crystal, symmetry, case, method, remark, result, experiment
hexagonal CuRb5Se3, P-62m, -, revPBE+D3(BJ), doubtful, hole mass (harmonic mean over directions) 3.015 m_e, -
hexagonal PtCs6S2, P-62m, -, r2SCAN+rVV10, -, theoretical band gap 1.90 eV, -
"Si: the Si(001) surface with 2 Ge, 1 Si and 2 H added, structure 90f02a", -, -, DFT-r2SCAN, -, energy from the start -2.11 eV, -
GaAl2AsSb2, I-4m2, -, AM05, -, mean electron mass 0.07 electron masses, -
cubic IrWGe2, Fm-3m, -, DFT-PBE, -, lowest optical phonon at the zone centre (negative if imaginary) 108.1 cm⁻¹, -
monoclinic ordered Cd0.5Mg0.5Cl2, C2/m, "two-dimensional structure, 5-layer", PBE+D3(BJ), -, cleavage energy 0.20 J/m², -
L21 AlNi2Nb, -, -, DFT (LDA), -, volume 12.6 Å³ per atom, -
anti-Ruddlesden–Popper Ba4As2O, I4/mmm, -, r2SCAN+rVV10, -, mean mass of the heavier carrier 0.45 mₑ, -
zinc-blende ZnSe, F-43m, -0.8% uniaxial strain along [001], DFT-PBEsol, -, mean lattice thermal conductivity at 300 K 20.32 W/(m K); lattice thermal conductivity across the c axis at 300 K 20.34 W/(m K); lattice thermal conductivity along the c axis at 300 K 20.30 W/(m K); mean lattice thermal conductivity at 300 K with a single isotope of each element 21.40 W/(m K), "unstrained ZnSe (F-43m): thermal conductivity = 18 W/(m K) (300 K, CVD material); unstrained ZnSe (cubic, F-43m): thermal conductivity = 18 W/(m K) (single crystal); unstrained ZnSe (sphalerite, F-43m): thermal conductivity = 19 W/(m K)"
hexagonal Mn2CuNaO6, P6_3/mcm, -, DFT-r2SCAN, -, net moment 0.00 μB per atom, -
triclinic Zr2Te4O11Cl2, P-1, -, r2SCAN+rVV10, -, density 4.89 g/cm³; energy above competing phases -20 meV/atom; cohesive energy 4.91 eV/atom, -
orthorhombic AlTi2Zr, Cmcm, -, DFT-PBE, -, volume 18.2 Å³ per atom, -
RaCO3, R3m, -, DFT-r2SCAN, -, "electronic permittivity 2.74; lowest optical vibration at Γ 138 cm⁻¹; highest vibration at Γ, with the longitudinal shift 1514 cm⁻¹; mean frequency of the polar vibrations 153 cm⁻¹", -
orthorhombic CuNi4Eu, Cmmm, -, DFT-r2SCAN, -, net moment 0.87 μB per atom, -
orthorhombic Ti2Pb3O7, Pmmn, -, "r2SCAN+rVV10, at 0 K, by one route", -, spontaneous polarisation 0.0 μC/cm², -
tetragonal Nb2TaTiC4, P4/mmm, -, MACE-MPA-0 (machine-learned potential), -, lowest optical phonon at the zone centre (negative if imaginary) 143.6 cm⁻¹, -
orthorhombic Ru2GdCP, Cmcm, -, DFT-r2SCAN, -, net moment 0.00 μB per atom, -
orthorhombic InMnO3, Pnma, -, r2SCAN+rVV10, -, density 6.79 g/cm³; energy above competing phases 51 meV/atom; cohesive energy 4.91 eV/atom; states at Fermi level 0.13 per eV per atom, -
trigonal Mg2SrAs2, P-3m1, -, DFT-r2SCAN, -, net moment 0.00 μB per atom, -
B1 NbC, -, under uniaxial strain of +1.5% in the [001] direction, DFT-PBEsol, -, "resistivity times mean free path, ρλ (in the basal plane) 7.086 10⁻¹⁶ Ω m²; resistivity times mean free path, ρλ (along c) 7.216 10⁻¹⁶ Ω m²; energy relative to the unstrained cell 4.783 meV/atom; uniaxial stress, positive in tension 9.333 GPa", -
hexagonal Ti2SiN, P6_3/mmc, -, DFT-r2SCAN, -, density 4.66 g/cm³; energy above competing phases 63 meV/atom; states at Fermi level 0.34 per eV per atom, -
hexagonal Au5Mg, P-62m, -, "phonons alone in r2SCAN, at 300 K", -, mean free path of electrons at 300 K in r2SCAN 16.8 nm, -
tetragonal Ti2AlN3, I4/mmm, -, DFT-r2SCAN, -, net moment 0.00 μB per atom, -
Na2YbHfF8, I-4, -, DFT-r2SCAN, -, density 5.75 g/cm³; energy above competing phases 19 meV/atom; cohesive energy 5.20 eV/atom, -